1. Mg$_2$Sn$_2$AsP$_3$ (space group C2, No. 5), temp. 600 K: r2SCAN+rVV10 frequency below which heat is carried (50%) 41 cm-1, frequency below which heat is carried (90%) 95 cm-1
2. BaAu$_2$SnS$_4$ (space group C222$_1$, No. 20), temp. 600 K: r2SCAN+rVV10 frequency below which heat is carried (50%) 26 cm-1, frequency below which heat is carried (90%) 63 cm-1
3. Rb$_3$P$_6$N$_{11}$ (space group P4$_1$32, No. 213), temp. 600 K: DFT (r2SCAN) frequency below which heat is carried (50%) 84 cm-1, frequency below which heat is carried (90%) 676 cm-1
4. Ca$_3$In$_2$P$_4$ (space group Pnnm, No. 58), temp. 600 K: DFT (r2SCAN) frequency below which heat is carried (50%) 44 cm-1, frequency below which heat is carried (90%) 202 cm-1
5. Y3MnInS7 (space group P63), at 600 K: DFT (r2SCAN) frequency below which heat is carried (50%) 37 cm-1, frequency below which heat is carried (90%) 110 cm-1
6. Al$_7$BN$_8$ (space group Cm, No. 8), temp. 600 K: DFT (r2SCAN) frequency below which heat is carried (50%) 154 cm-1, frequency below which heat is carried (90%) 348 cm-1
7. MgBeSi$_2$As$_4$ (space group I$\bar{4}$, No. 82), temp. 600 K: DFT (r2SCAN) frequency below which heat is carried (50%) 61 cm-1, frequency below which heat is carried (90%) 131 cm-1
8. vanadyl molybdate (space group P4/n, No. 85), temp. 600 K: r2SCAN+U+rVV10 frequency below which heat is carried (50%) 62 cm-1, frequency below which heat is carried (90%) 303 cm-1
9. SrNiTeO6 (space group P312), at 300 K: r2SCAN+U frequency below which heat is carried (50%) 79 cm-1, frequency below which heat is carried (90%) 202 cm-1
10. ilmenite-type NiMnO$_3$, temp. 300 K: r2SCAN+U frequency below which heat is carried (50%) 91 cm-1, frequency below which heat is carried (90%) 190 cm-1
11. zirconium monosulfide (space group P4/nmm, No. 129), temp. 600 K: DFT (r2SCAN) frequency below which heat is carried (50%) 94 cm-1, frequency below which heat is carried (90%) 247 cm-1
12. Cu$_2$ZnGeTe$_2$S$_2$ (space group C2, No. 5), temp. 300 K: DFT (r2SCAN) frequency below which heat is carried (50%) 37 cm-1, frequency below which heat is carried (90%) 60 cm-1